First-principles data

* Cl2 O2 Rb5 in C2/m: r2SCAN+rVV10 net moment 0.00 μB per formula unit
* ThNF (thorium nitride fluoride) in F-43m: hybrid DFT (HSE06) net moment 0.00 μB per formula unit
* Cu1 Fe1 O5 P1 in Pnma: r2SCAN+U net moment 0.00 μB per formula unit
* PdNi3 in Pmmm: DFT-PBEsol (remark: another spin order may be lower) net moment 2.22 μB per formula unit